Simulation summary

PET-OMAD-S (machine-learned potential) run on Zn4SnSi3P8 (space group #5) finished: cell volume (32 atoms) = 626.3 Å³
PBEsol run on RbKBaSnI6 (space group #146) finished: cell volume (hexagonal axes, 30 atoms) = 1443 Å³, volume per atom = 48.09 Å³
r²SCAN run on Ca2CdPd2 (space group C2/m) finished: cell volume = 226.3 Å³, number of formula units Z = 2, volume per atom = 22.63 Å³
PBE run on cobalt tungsten molybdenum oxide Co2WMoO8 (space group #3) finished: cell volume = 131.7 Å³, number of atoms in the cell = 12
LDA run on SnGe3Se3Te (space group #6) finished: cell volume = 188.9 Å³, number of formula units Z = 1, volume per atom = 23.61 Å³
r²SCAN run on La2Ni12P5 (space group P21/m) finished: cell volume (Z = 2) = 496.7 Å³
r2SCAN+rVV10 run on Y4Sb2TeSe (space group #10) finished: cell volume (8 atoms) = 223.7 Å³
r2SCAN+SOC run on potassium sodium indium bromide KNaIn2Br4 (space group #10) finished: cell volume (8 atoms) = 272.2 Å³, volume per atom = 34.03 Å³
rev-vdW-DF2 run on P8S9 (space group R-3m) finished: cell volume (hexagonal axes) = 933.0 Å³, number of formula units Z = 3
MS0 run on Li2PbSn intermetallic (space group #216) finished: cell volume = 374.0 Å³, number of atoms in the cell = 16, volume per atom = 23.38 Å³
r²SCAN run on LiTlS (space group P3m1) finished: cell volume = 73.42 Å³, number of formula units Z = 1
BEEF-vdW run on Al4NiZn3 (space group P4/mmm) finished: cell volume (Z = 1) = 121.4 Å³